| Compound | Space group | Theory | Result |
|---|---|---|---|
| LiMnAu6 | Fm-3m | r²SCAN | volume of the conventional unit cell 536.3 Å³; number of formula units Z 4 |
| PtSbI | #131 | r2SCAN+rVV10 | volume of the conventional unit cell 354.7 Å³; number of atoms in the cell 12 |